DFT results

r²SCAN run on La₃Ir₂Zn₄ (C2/m, #12) finished: mean Bader effective charge Q_B of La = 1.46 e, mean Bader effective charge Q_B of Ir = -1.61 e, mean Bader effective charge Q_B of Zn = -0.29 e
r²SCAN+rVV10 run on AgC4N3 (Ima2) finished: mean Bader effective charge Q_B of Ag = 0.75 e, mean Bader effective charge Q_B of C = 0.81 e, mean Bader effective charge Q_B of N = -1.33 e
r²SCAN+rVV10 run on CsRb2YBr6 (P21/c) finished: mean Bader effective charge Q_B of Cs = 0.85 e, mean Bader effective charge Q_B of Rb = 0.86 e, mean Bader effective charge Q_B of Y = 2.10 e, mean Bader effective charge Q_B of Br = -0.78 e
r²SCAN+U run on TlBe2VF8 (R-3) finished: mean Bader effective charge Q_B of Tl = 0.92 e, mean Bader effective charge Q_B of Be = 1.78 e, mean Bader effective charge Q_B of V = 2.17 e, mean Bader effective charge Q_B of F = -0.83 e
r²SCAN+rVV10 run on LiTlSnBr4 (P21/m) finished: mean Bader effective charge Q_B of Li = 0.89 e, mean Bader effective charge Q_B of Tl = 0.71 e, mean Bader effective charge Q_B of Sn = 1.20 e, mean Bader effective charge Q_B of Br = -0.70 e
r²SCAN run on Sr2LaRh4Sb3 (P-4m2) finished: mean Bader effective charge Q_B of Sr = 1.40 e, mean Bader effective charge Q_B of La = 1.26 e, mean Bader effective charge Q_B of Rh = -0.85 e, mean Bader effective charge Q_B of Sb = -0.22 e
r²SCAN run on Fe₅Co (P2/m, #10) finished: mean Bader effective charge Q_B of Fe = 0.04 e, mean Bader effective charge Q_B of Co = -0.20 e
r²SCAN+rVV10 run on La₂IBr₂ (C2/m, #12) finished: mean Bader effective charge Q_B of La = 1.23 e, mean Bader effective charge Q_B of I = -0.72 e, mean Bader effective charge Q_B of Br = -0.87 e
r²SCAN+rVV10 run on CsH (Cmcm, #63) finished: mean Bader effective charge Q_B of Cs = 0.75 e, mean Bader effective charge Q_B of H = -0.75 e
r²SCAN run on MgAu₅Ga (P4/mmm, #123) finished: mean Bader effective charge Q_B of Mg = 1.65 e, mean Bader effective charge Q_B of Au = -0.48 e, mean Bader effective charge Q_B of Ga = 0.77 e
r²SCAN run on Er₁₂Re₅C₁₅ (P-62m, #189) finished: mean Bader effective charge Q_B of Er = 1.75 e, mean Bader effective charge Q_B of Re = 0.25 e, mean Bader effective charge Q_B of C = -1.48 e
r²SCAN run on Mg₂IrSn₂ (C2/m, #12) finished: mean Bader effective charge Q_B of Mg = 1.56 e, mean Bader effective charge Q_B of Ir = -2.33 e, mean Bader effective charge Q_B of Sn = -0.40 e
r²SCAN+U run on Fr₂Pu₂O₇ (C2/m, #12) finished: mean Bader effective charge Q_B of Fr = 0.91 e, mean Bader effective charge Q_B of Pu = 2.70 e, mean Bader effective charge Q_B of O = -1.03 e
r²SCAN run on CaNiAg (Imma, #74) finished: mean Bader effective charge Q_B of Ca = 1.30 e, mean Bader effective charge Q_B of Ni = -0.58 e, mean Bader effective charge Q_B of Ag = -0.73 e
r²SCAN run on tetragonal NaNbO3 (P4/mbm) finished: mean Bader effective charge Q_B of Na = 0.90 e, mean Bader effective charge Q_B of Nb = 2.91 e, mean Bader effective charge Q_B of O = -1.27 e
r²SCAN+rVV10 run on Tl₃PmDy₂S₆ (C2/m, #12) finished: mean Bader effective charge Q_B of Tl = 0.61 e, mean Bader effective charge Q_B of Pm = 1.94 e, mean Bader effective charge Q_B of Dy = 1.95 e, mean Bader effective charge Q_B of S = -1.28 e
r²SCAN+U run on Rb3Np(PO4)2 (P-3m1) finished: mean Bader effective charge Q_B of Rb = 0.88 e, mean Bader effective charge Q_B of Np = 2.27 e, mean Bader effective charge Q_B of P = 3.85 e, mean Bader effective charge Q_B of O = -1.58 e
r²SCAN+rVV10 run on La₃PS₂ (P-3m1, #164) finished: mean Bader effective charge Q_B of La = 1.63 e, mean Bader effective charge Q_B of P = -1.82 e, mean Bader effective charge Q_B of S = -1.53 e
r²SCAN run on Ti2Ir2BiSb (Pm) finished: mean Bader effective charge Q_B of Ti = 1.50 e, mean Bader effective charge Q_B of Ir = -1.65 e, mean Bader effective charge Q_B of Bi = 0.11 e, mean Bader effective charge Q_B of Sb = 0.20 e
r²SCAN run on Pt₂InSn (Pmmn, #59) finished: mean Bader effective charge Q_B of Pt = -0.91 e, mean Bader effective charge Q_B of In = 0.85 e, mean Bader effective charge Q_B of Sn = 0.97 e
r²SCAN run on La2CuZnO6 (R-3) finished: mean Bader effective charge Q_B of La = 2.17 e, mean Bader effective charge Q_B of Cu = 1.46 e, mean Bader effective charge Q_B of Zn = 1.44 e, mean Bader effective charge Q_B of O = -1.21 e
r²SCAN run on KAl₂O₂(PO₄) (C2/c, #15) finished: mean Bader effective charge Q_B of K = 0.87 e, mean Bader effective charge Q_B of Al = 2.59 e, mean Bader effective charge Q_B of P = 3.92 e, mean Bader effective charge Q_B of O = -1.66 e
r²SCAN run on CaPtGe₂Si (I4mm, #107) finished: mean Bader effective charge Q_B of Ca = 1.45 e, mean Bader effective charge Q_B of Pt = -1.53 e, mean Bader effective charge Q_B of Ge = -0.02 e, mean Bader effective charge Q_B of Si = 0.12 e
r²SCAN run on LaCu₆Zn₆ (Immm, #71) finished: mean Bader effective charge Q_B of La = 1.45 e, mean Bader effective charge Q_B of Cu = -0.26 e, mean Bader effective charge Q_B of Zn = 0.02 e